{"formula": "alpha-quartz SiO2", "sg": "P3221", "case": "complex formed by an aluminum-for-silicon substitution and an aluminum-for-silicon substitution", "xc": "r²SCAN", "binding energy (positive if they attract) (Al_Si(-1) + Al_Si(0) → Al_Si–Al_Si(-1)) [eV]": 0.36, "binding energy (positive if they attract) (Al_Si(-1) + Al_Si(-1) → Al_Si–Al_Si(-2)) [eV]": -1.34}
{"formula": "beta-Si3N4", "case": "complex formed by an oxygen-for-nitrogen substitution and a carbon-for-silicon substitution", "xc": "HSE06", "binding energy (positive if they attract) (C_Si(0) + O_N(+1) → C_Si–O_N(+1)) [eV]": 1.78}